Simulation summary

We ran r2SCAN+U on FeYO4 (I4_1/amd, No. 141) and found that its F_vib including zero-point energy at 50 K is 65 meV atom⁻¹, its F_vib including zero-point energy at 100 K is 64 meV atom⁻¹, its F_vib including zero-point energy at 200 K is 54 meV atom⁻¹, its F_vib including zero-point energy at 298 K is 36 meV atom⁻¹, its F_vib including zero-point energy at 600 K is -54 meV atom⁻¹ and its F_vib including zero-point energy at 1000 K is -229 meV atom⁻¹. We ran DFT-r2SCAN on Rh2BaB2 (I4/mmm, No. 139) and found that its F_vib including zero-point energy at 50 K is 53 meV atom⁻¹, its F_vib including zero-point energy at 100 K is 50 meV atom⁻¹, its F_vib including zero-point energy at 200 K is 36 meV atom⁻¹, its F_vib including zero-point energy at 298 K is 13 meV atom⁻¹, its F_vib including zero-point energy at 600 K is -95 meV atom⁻¹ and its F_vib including zero-point energy at 1000 K is -295 meV atom⁻¹.